Calculated properties

Crystal; Symmetry; Method; Energy above the convex hull [meV/atom]; Cohesive energy per atom [eV/atom]; Electronic DOS g(EF) [per eV per atom]; Unenhanced Sommerfeld coefficient γ [mJ/(mol K²)]; Crystal density [g/cc]
La2In3Al2; C2/m; DFT-r2SCAN; 77; 3.68; 0.38; 6.23; 6.20
tetragonal La₂RhPd₃Al₄ intermetallic; P4̄m2; DFT-r2SCAN; 37; 4.90; 0.74; 17.4; 6.91